Compound, Space group, Case, Method, Remark, Electron effective mass [electron masses]
YHBrI, #186, -, HISS, -, 0.79
Cs2LiMoF6, #225, -, r²SCAN+U, -, 22.00
C26H36N2O10Zn, C2, -, r²SCAN+rVV10, -, 13.00
PdH6C4O4, P21/m, -, r²SCAN+rVV10, -, 11.00
KFeInF6, #15, -, r²SCAN+U, -, 0.65
GaAsO4, #13, -, r²SCAN+rVV10, -, 0.26
NaCaLaF6, P3, -, r2SCAN, -, 37.00
TlCu2AsBr6, #148, -, r²SCAN+rVV10, -, 0.54
CdSeO3, #62, -, r2SCAN, -, 0.87
EuPdF6, #148, -, r2SCAN, -, 3.20
ErI3, #12, -, r²SCAN+rVV10, -, 0.78
K3MgPu2O9, #164, -, r2SCAN, -, 5.00
Mg5I2O12, #1, -, r2SCAN, -, 0.59
C11H13N2O5PZn, #4, -, r²SCAN+rVV10, -, 5.30
alpha-N, #205, at 0.5 GPa, rev-vdW-DF2, "doubtful: the pseudopotential, basis or grid may have caused an error", 1.62
Th2O(AsO3)(AsO4), #8, -, r2SCAN, -, 3.10
RaPm2PdO5, #127, -, r2SCAN, -, 3.40
Fr2NaAmCl6, Fm-3m, -, r²SCAN+rVV10, -, 8.00
LiTiNO, #187, -, r2SCAN, doubtful, 0.70
K3NbO3S, P21/m, -, r2SCAN, -, 0.61
C4H20I8N2O4Sb2, #14, -, r²SCAN+rVV10, -, 2.30
BaCuO2Cl, #63, -, r2SCAN, -, 1.90
Cs4ZnGe2O7, #2, -, r2SCAN, -, 0.45
Fe2OF3, #63, -, r²SCAN+U, -, 4.90